Calculated properties

* tetragonal MoNi14Ge (P4/mmm, no. 123): DFT (PBEsol) (remark: doubtful: the average over energy may be far from the value at the Fermi level itself, and can even change the other way) electron spin polarization in an energy window around E_F -25.50 %
* Pt3AgCu8, (001) thin film, approximately 13 Å thick, {111} in cubic notation, with cobalt replacing the outermost copper: HSE06 hybrid DFT (remark: doubtful) electron spin polarization in an energy window around E_F -0.20 %
* trigonal VReS3Se (P3m1, no. 156), in the WReS3Se lattice: rVV10 electron spin polarization in an energy window around E_F -20.93 %, largest single-site spin moment (m_max) 0.622 μB
* orthorhombic Co2Ni2GeSi3 (Fmm2, no. 42), (110)-oriented surface, 11.0-Å-thick slab: HSE06 hybrid DFT (remark: doubtful) electron spin polarization in an energy window around E_F 13.63 %
* tetragonal Sr3MnFeO7 (I4mm, no. 107), F(O) (next to 1 Fe and 1 Mn), 1 in every 28 substituted: vdW-DF-cx (remark: doubtful) electron spin polarization in an energy window around E_F -25.40 %, total spin moment per cell 26.59 μB